With optB88-vdW, we obtain for AuCoS2 (space group No. 166) a unit cell volume (hexagonal axes, 12 atoms) of 205.9 Å³.
Calculations on InAl4SbAs4 (space group R3m) with PET-OMAD-S (machine-learned potential) yield a unit cell volume (hexagonal axes, 30 atoms) of 753.5 Å³.
Calculations on HfZrSeSTe2 (space group No. 12) with rev-vdW-DF2 yield a unit cell volume of 636.7 Å³ and a number of formula units Z of 4.
Calculations on RuSi (space group No. 62) with MACE-MPA-0 (machine-learned potential) yield a unit cell volume of 110.5 Å³ and a number of atoms in the cell of 8.
Calculations on Mg2Pb (space group No. 164) with DFT-LDA yield a unit cell volume of 73.11 Å³, a number of atoms in the cell of 3 and a volume per atom of 24.37 Å³.
With SevenNet-l3i5 (machine-learned potential), we obtain for Cs2YAgF6 (space group No. 225) a unit cell volume of 829.8 Å³, a number of atoms in the cell of 40 and a volume per atom of 20.74 Å³.
With r2SCAN meta-GGA, we obtain for HfRuIr6 (space group No. 123) a unit cell volume of 117.8 Å³ and a number of formula units Z of 1.
Calculations on delafossite CuAlO2 (space group No. 166) with rigid-ion Morse (force field) yield a unit cell volume (hexagonal axes) of 118.1 Å³ and a number of formula units Z of 3.
Calculations on hexagonal diamond Si with PET-MAD-S 1.6 (machine-learned potential) yield a unit cell volume (4 atoms) of 80.84 Å³.
Calculations on S (space group No. 14) with MACE-MPA-0+D3(BJ) (machine-learned potential) yield a unit cell volume of 942.5 Å³ and a number of atoms in the cell of 36.
With r²SCAN+U, we obtain for LiFeO2 (space group No. 227) a unit cell volume (Z = 16) of 584.3 Å³ and a volume per atom of 9.130 Å³.
With PET-MAD-S 1.6 (machine-learned potential), we obtain for Zn3Sn3Se5Te (space group No. 12) a unit cell volume of 576.0 Å³ and a number of formula units Z of 2.
Calculations on Sc3Rh4In (space group No. 166) with r2SCAN meta-GGA yield a unit cell volume (hexagonal axes, 24 atoms) of 394.1 Å³.
With r2SCAN meta-GGA, we obtain for Ca3(PO4)2 (space group No. 166) a unit cell volume (hexagonal axes) of 443.8 Å³, a number of formula units Z of 3 and a volume per atom of 11.38 Å³.
Calculations on PtNi3Si4 (space group No. 99) with PET-OMat-S (machine-learned potential) yield a unit cell volume of 99.83 Å³ and a number of atoms in the cell of 8.
Calculations on Mo2SiSe4S2 (space group No. 164) with r²SCAN+rVV10 yield a unit cell volume (Z = 1) of 178.3 Å³ and a volume per atom of 19.81 Å³.
With BEEF-vdW, we obtain for FeRu3 (space group No. 139) a unit cell volume (Z = 2) of 107.4 Å³.
Calculations on Ru2TiGe (space group No. 225) with r2SCAN meta-GGA yield a unit cell volume of 220.3 Å³ and a number of formula units Z of 4.
Calculations on AgAlMn2O6 (space group P4/mmm) with MACE-MPA-0 (machine-learned potential) yield a unit cell volume of 105.7 Å³ and a number of formula units Z of 1.
Calculations on zincblende MgSe with PET-OMAD-S (machine-learned potential) yield a unit cell volume of 209.2 Å³ and a number of formula units Z of 4.
With DFT (PBEsol), we obtain for AgIn3O2 (space group No. 166) a unit cell volume (hexagonal axes, 18 atoms) of 379.5 Å³.
Calculations on BaTe3 (space group No. 113) with DFT (PBEsol) yield a unit cell volume of 263.8 Å³ and a number of atoms in the cell of 8.
With DFT (PBEsol), we obtain for Ru6Ag6CuNi3 (space group Fmm2) a unit cell volume (64 atoms) of 890.4 Å³.
With r2SCAN meta-GGA, we obtain for Ba2TaMoO6 (space group No. 123) a unit cell volume of 273.2 Å³, a number of formula units Z of 2 and a volume per atom of 13.66 Å³.